Computed values

r²SCAN+rVV10 with HSE06 band edges run on antiperovskite Sr3GeO (space group Pnma, orthorhombic), substitutional Tm on the Sr site (Tm_{Sr}), growth environment most conducive to this defect, lattice site 4c (0.01, 0.25, 0.06) (remark: further charges may be stable) finished: formation energy (EF = Eg/2) = 0.88 eV
r2SCAN run on tetragonal Ti-Fe compound TiFe12 (space group I4/mmm, tetragonal) finished: g(EF) = 0.52 per eV per atom